| formula | symmetry | case | functional | intrinsic resistivity at 300 K [uOhm cm] | experiment |
|---|---|---|---|---|---|
| 4H-Au | P63/mmc | - | DFT (r2SCAN) | 3 | Au (Fm-3m): resistivity 2.35 μΩ cm (DC) |
| Ca3Ag2Zn | #65 | - | DFT (PBEsol) | 15 | - |
| Hf3RuOs2 | Cmmm | - | DFT (r2SCAN) | 5 | - |
| V2B3 | Cmcm | - | DFT (r2SCAN) | 13 | - |
| TaGa2Al | #119 | - | PBEsol + SOC | 31 | - |
| YAg2Si2 | #139 | - | DFT (r2SCAN) | 12 | - |
| La2NiPt3Si4 | #115 | - | DFT (r2SCAN) | 50 | - |
| Nb2CTeS | P3m1 | - | DFT (r2SCAN) | 140 | - |
| ditungsten carbide | #162 | - | PBEsol + SOC | 50 | W2C (α): resistivity 80 μΩ cm (298 K) |
| Fe3Ni20B6 | #225 | - | DFT (PBEsol) | 21 | - |
| Zr2InC MAX phase | #194 | - | DFT (r2SCAN) | 15 | - |
| V3B4 | #71 | - | DFT (r2SCAN) | 10 | - |
| Li3B2C6 | #42 | - | DFT (r2SCAN) | 8 | - |
| Hf3NbC4 | #123 | lattice parameters set to Hf3ZrC4 values | DFT (r2SCAN) | 27 | - |